First-principles data

| Crystal | Space group | Case | Method | Result |
|---|---|---|---|---|
| Co₄Cu₃ | I4/mmm, tetragonal | - | EAM (force field) | lowest q = 0 optical phonon frequency ν_opt (minus sign if imaginary) 77.62 1/cm |
| NaAg₂ScCl₆ | R3̄, rhombohedral | - | DFT-PBEsol | lowest q = 0 optical phonon frequency ν_opt (minus sign if imaginary) 36.26 1/cm; mean electronic dielectric constant ε∞ 3.895; n∞ (orientational average) 1.974; extraordinary minus ordinary refractive index 0.029 |
| BaScGeF | P4/nmm, tetragonal | +1% (110) biaxial strain | DFT-PBEsol | lowest q = 0 optical phonon frequency ν_opt (minus sign if imaginary) 50.11 1/cm |
| NbPd₅Zn | P4/mmm, tetragonal | - | DFT-HSE06 | lowest q = 0 optical phonon frequency ν_opt (minus sign if imaginary) 106.5 1/cm |